{"formula": "Cu2CrSiS4", "sg": "I-42m", "xc": "DFT-r2SCAN", "hole mass (in the ab plane) [m_e]": 0.60, "hole mass (along c) [m_e]": 1.0}
{"formula": "ScLi₂Cs₃Br₈", "sg": "P3̄m1, No. 164", "xc": "r²SCAN+rVV10", "hole mass (in the ab plane) [m_e]": 8.7}
{"formula": "C8H16F4O2Te", "sg": "P-1", "xc": "r²SCAN+rVV10", "hole mass (at 18° from the normal to the ab plane) [m_e]": 2.1, "hole mass (at 17° from b) [m_e]": 3.9, "hole mass (at 15° from a) [m_e]": 11}
{"formula": "Sn₃Ag₂Se₄", "sg": "C2/m, No. 12", "xc": "r²SCAN+rVV10", "hole mass (at 8° from the normal to the bc plane) [m_e]": 0.27, "hole mass (along b) [m_e]": 0.31, "hole mass (at 8° from c) [m_e]": 0.51}
{"formula": "Bi2CoO3(SO4)", "sg": "Pbcm", "xc": "r²SCAN+U+rVV10", "hole mass (along c) [m_e]": 2.0, "hole mass (along b) [m_e]": 34}
{"formula": "MgMnO₅As", "sg": "P2₁2₁2₁, No. 19", "xc": "r²SCAN+U", "hole mass (along b) [m_e]": 1.4, "hole mass (along c) [m_e]": 1.6, "hole mass (along a) [m_e]": 2.5}
{"formula": "VOF3", "sg": "P212121", "xc": "r²SCAN+rVV10", "hole mass (along a) [m_e]": 3.2, "hole mass (along c) [m_e]": 7.8, "hole mass (along b) [m_e]": 13}
{"formula": "ZnBa₂SbP", "sg": "P2₁/m, No. 11", "xc": "r²SCAN+rVV10", "hole mass (along b) [m_e]": 0.11, "hole mass (at 6° from c) [m_e]": 0.57, "hole mass (at 6° from the normal to the bc plane) [m_e]": 2.1}